Calculated properties

When ZrTi4Co [P4/mmm] is calculated with SevenNet-l3i5 (machine-learned potential), the volume of the unit cell is 103.9 Å³ and the number of formula units Z is 1.

We ran DFT-r2SCAN on Cu3O4 [Imma] and found that its volume of the unit cell is 276.9 Å³ and its number of formula units Z is 4.

We ran GFN1-xTB (tight binding) on In3P2As [C2221] and found that its volume of the unit cell is 648.6 Å³ and its number of atoms in the cell is 24.

When YAlN2 [P3m1] is calculated with SevenNet-0 (machine-learned potential), the volume of the unit cell (4 atoms) is 59.22 Å³.